Simulation summary

Compound	Space group	Theory	Dimensionless figure of merit at 600 K, optimized over hole concentration, with the phonon thermal conductivity scaled from 300 K
stannite CuZn2GaSe4	I-42m	derived from AMSET without the carriers' screening of phonons (r2SCAN's bands fitted to HSE06's, with spin-orbit coupling), and from the phonons' Boltzmann equation (r2SCAN)	0.18
HgZnSeS	R3m	derived from AMSET without the carriers' screening of phonons (r2SCAN's bands fitted to HSE06's, with spin-orbit coupling), and from the phonons' Boltzmann equation (r2SCAN+rVV10)	0.615
BiInO3	Pna21	derived from AMSET without the carriers' screening of phonons (r2SCAN's bands fitted to HSE06's, with spin-orbit coupling), and from the phonons' Boltzmann equation (r2SCAN)	0.103